Q: What does PET-OMat-S+D3(BJ) (machine-learned potential) give for S2I in C2/m?
A: The volume of the conventional unit cell (12 atoms) is 317.3 Å³ and the volume per atom is 26.44 Å³.